DFT results

Hf5Fe4Zn(110) surface in P4/mmm, 8.8 Å thick layer
functional: PBEsol
WF: 4.34 eV

PtCo8 in I4/mmm
functional: EAM (force field)
lowest Γ-point phonon frequency excluding acoustic modes (imaginary reported as negative): 119.5 cm^-1

Ba6Au3Bi in P21/m
functional: r2SCAN
Ba 5p PDOS per atom integrated over occupied states: 6.0
EF-referenced center of mass of the occupied Ba 5p partial DOS: -14.51 eV
Au 5d PDOS per atom integrated over occupied states: 9.9
EF-referenced center of mass of the occupied Au 5d partial DOS: -4.77 eV
Bi 6s PDOS per atom integrated over occupied states: 1.9
EF-referenced center of mass of the occupied Bi 6s partial DOS: -10.27 eV

Cs2AgTaTeS3 in Cc
functional: r2SCAN+rVV10
volume per atom: 34.2 Å³ per atom

film of Hf5Ge3(0001) [P6_3/mcm] on CaF2(111) [Fm-3m]
functional: r2SCAN+rVV10 with HSE06 band edges
remark: this method failed a lab check: a barrier's change between two metals on one substrate
φBn: 1.72 eV
φBp: 7.77 eV

RbLiGeF6 in P312
functional: r2SCAN shifted to the HSE06 gap
refractive index at 589 nm (E ⊥ c): 1.37
index of refraction for c-polarized light (589 nm): 1.38

bilayer with PtSTe on top of MoxW1−xS2 (x = 0.5)
functional: HSE06 with r2SCAN's spin-orbit shift
computed energy gap of the bottom layer: 2.05 eV
computed energy gap of the top layer: 1.23 eV

ordered Mg0.8Zn0.2O in R-3m
functional: PBEsol
E_form: -2.49 eV/atom

potassium tetrafluoroferrate(III) in Cmcm
functional: r2SCAN+U
E_form: -2.84 eV/atom

C9H12Cu2N8O3 in P-1
functional: HSE06
computed band gap: 3.94 eV

YBe3As3 in R-3
functional: r2SCAN
CBM effective mass: 0.46 m_0

RbTlPdF3Br in Pm
functional: r2SCAN+SOC
E_form: -1.80 eV/atom

Fr2Cu3ZrF12 in R-3m
functional: r2SCAN shifted to the HSE06 gap
refractive index at 589 nm (E ⊥ c): 1.54
index of refraction for c-polarized light (589 nm): 1.47

Rb3Bi2NpTe6 in C2/m
functional: r2SCAN+rVV10
hull distance: 4 meV/atom
E_coh: 3.25 eV/atom
density: 6.03 g/cm^3
formation energy E_f calculated with spin–orbit coupling (SOC): -0.895 eV/atom

Ca4Hf4O11(010) surface in Pm, terminated by Ca2O over 2 O, from the bulk band edges
functional: r2SCAN
surface ionization potential (IP): 2.90 eV

SrIrCuGe2 in I-4m2
functional: r2SCAN
Vzz(Sr): -2.92 ×10²¹ V/m²
electric field gradient asymmetry η at the strontium nucleus: 0.00
Sr quadrupolar coupling constant CQ (absolute value): 21.5 MHz
highest nuclear quadrupole resonance frequency of strontium: 3.59 MHz
Vzz(Cu): 2.86 ×10²¹ V/m²
electric field gradient asymmetry η at the copper nucleus: 0.00